Simulation summary

According to DFT (LDA), PtPdSi4 [P4/mmm] (at 15 GPa) has a lowest zone-center optical phonon frequency (negative if imaginary) of 84.74 1/cm. According to MACE-MPA-0 (machine-learned potential), Si-III (-1.5% [001] uniaxial strain) has a lowest zone-center optical phonon frequency (negative if imaginary) of 114.9 1/cm. At the DFT-r2SCAN level, Cs3H2F [Immm] shows a lowest zone-center optical phonon frequency (negative if imaginary) of 39.02 1/cm, an orientationally averaged electronic relative permittivity ε_r,∞ of 2.683 and an isotropically averaged refractive index n(λ → ∞) of 1.638. At the PET-OMat-S (machine-learned potential) level, Cd3Zn3S2Se4 [P3m1] (-1.6% uniaxial strain along [1-100]) shows a lowest zone-center optical phonon frequency (negative if imaginary) of 25.75 1/cm. According to DFT-HSE06, ordered KAl0.5In0.5Te2 [I-42m] has a lowest zone-center optical phonon frequency (negative if imaginary) of 57.60 1/cm. According to SevenNet-l3i5 (machine-learned potential), NaMgAuF6 [P312] has a lowest zone-center optical phonon frequency (negative if imaginary) of -106.5 1/cm. According to DFT-PBEsol, ordered Sn0.25Si0.125Ge0.625 [Cm] (+3% biaxial strain parallel to (001), zero out-of-plane strain) has a lowest zone-center optical phonon frequency (negative if imaginary) of 48.65 1/cm. At the HSE06+D3(BJ) level, coronene (C24H12) (pressure: 3 GPa) shows a lowest zone-center optical phonon frequency (negative if imaginary) of 54.76 1/cm. According to DFT-r2SCAN, Be3Zn2SeTe4 [R3m] (-1.5% [11-20] uniaxial strain) has a lowest zone-center optical phonon frequency (negative if imaginary) of 38.56 1/cm. According to DFT-r2SCAN, RbIrS2 [R-3m] has a lowest zone-center optical phonon frequency (negative if imaginary) of 78.07 1/cm, an orientationally averaged electronic relative permittivity ε_r,∞ of 7.873 and an isotropically averaged refractive index n(λ → ∞) of 2.806. At the PET-OMat-S+D3(BJ) (machine-learned potential) level, InN [F-43m] (-0.8% biaxial strain in the (001) plane) shows a lowest zone-center optical phonon frequency (negative if imaginary) of 450.6 1/cm. At the DFT-HSE06 level, Ba2Zn2SiPb [P-6m2] shows a lowest zone-center optical phonon frequency (negative if imaginary) of 50.49 1/cm. At the rev-vdW-DF2 level, Heusler ZrRu2Sn (+1% biaxial strain parallel to (001), zero out-of-plane strain) shows a lowest zone-center optical phonon frequency (negative if imaginary) of 173.7 1/cm. At the DFT-PBEsol level, W2TiSiC4 [P3m1] shows a lowest zone-center optical phonon frequency (negative if imaginary) of 62.62 1/cm. At the SOGGA level, Rb2PtSe2 [Immm] (under biaxial strain of +3.6% in the (100) plane) shows a lowest zone-center optical phonon frequency (negative if imaginary) of 45.57 1/cm. According to DFT-PBEsol, V2PtC [R3m] has a lowest zone-center optical phonon frequency (negative if imaginary) of 118.7 1/cm. According to SevenNet-l3i5+D3(BJ) (machine-learned potential), ordered Mg0.5Cd0.25Hg0.25Te [P3m1] has a lowest zone-center optical phonon frequency (negative if imaginary) of 17.86 1/cm. According to DFT-r2SCAN, Li3ClI2 [Imm2] (under biaxial strain of +0.75% in the (001) plane) has a lowest zone-center optical phonon frequency (negative if imaginary) of 46.95 1/cm, an orientationally averaged electronic relative permittivity ε_r,∞ of 2.895 and an isotropically averaged refractive index n(λ → ∞) of 1.701. At the DFT-PBEsol level, MgCdZn2Se2S2 [C2] (-2.25% biaxial strain in the (001) plane) shows a lowest zone-center optical phonon frequency (negative if imaginary) of 61.39 1/cm. At the rVV10 level, CaMgIn2I6 [Pm] shows a lowest zone-center optical phonon frequency (negative if imaginary) of 24.17 1/cm. At the DFT-PBEsol level, Ag2CuAl [P4mm] shows a lowest zone-center optical phonon frequency (negative if imaginary) of 106.2 1/cm, a 300 K lattice-scattering resistivity in the basal plane of 5.292 μΩ-cm, a ρ_ph(300 K) along c of 6.100 μΩ-cm, an electron-phonon coupling constant λ of 0.273 and an average distance an electron travels between collisions at 300 K of 17.97 nm. According to HSE06+D3(BJ), ordered In1.5Al0.5S3 [Cm] ([100]–[010] shear strain: +2.4%) (remark: doubtful: the cells may differ in a second way, such as a distortion that only some of them made, so their differences needn't come from the stated change) has a lowest zone-center optical phonon frequency (negative if imaginary) of 24.11 1/cm. At the DFT-PBEsol level, ordered LiSn0.5Ge0.5Se1.5S0.5 [Cm] (+1.6% biaxial strain parallel to (100), zero out-of-plane strain) shows a lowest zone-center optical phonon frequency (negative if imaginary) of 27.06 1/cm, an orientationally averaged electronic relative permittivity ε_r,∞ of 9.105 and an isotropically averaged refractive index n(λ → ∞) of 3.017. At the rVV10 level, Sn2As2Te5 [P-3m1] (+2% biaxial strain parallel to (0001), zero out-of-plane strain) shows a lowest zone-center optical phonon frequency (negative if imaginary) of -56.29 1/cm. At the BEEF-vdW level, Na2BaS2 [I4/mmm] shows a lowest zone-center optical phonon frequency (negative if imaginary) of 24.46 1/cm. According to DFT-r2SCAN, Ga2B2AsP3 [Pm] (same cell size and shape as Al2B2AsP3) has a lowest zone-center optical phonon frequency (negative if imaginary) of 86.88 1/cm. According to DFT-HSE06, L12 Ni3Ge (under biaxial strain of -1.5% in the (111) plane) has a lowest zone-center optical phonon frequency (negative if imaginary) of 155.3 1/cm. At the DFT-r2SCAN level, In2Ga5N7 [I-4m2] shows a lowest zone-center optical phonon frequency (negative if imaginary) of 75.49 1/cm, a mean phonon thermal conductivity κ_ph at a temperature of 300 K of 75.17 W/mK, a κ_L perpendicular to c at 300 K of 93.48 W/mK and a directionally averaged lattice thermal conductivity at 300 K without isotope scattering of 84.82 W/mK. According to DFT-PBEsol, W3Mo5 [P4/mmm] (on the lattice of W3Cr5) has a lowest zone-center optical phonon frequency (negative if imaginary) of 92.06 1/cm. At the SevenNet-l3i5+D3(BJ) (machine-learned potential) level, wurtzite BeS (+1.5% biaxial strain parallel to (11-20), zero out-of-plane strain) shows a lowest zone-center optical phonon frequency (negative if imaginary) of 148.3 1/cm. At the r²SCAN+D3(BJ) level, ordered GeS0.5Te1.5 [Cm] (under biaxial strain of -0.8% in the (001) plane) shows a lowest zone-center optical phonon frequency (negative if imaginary) of 49.40 1/cm. At the SevenNet-0 (machine-learned potential) level, Ba3ZnO [Pm-3m] shows a lowest zone-center optical phonon frequency (negative if imaginary) of 27.98 1/cm.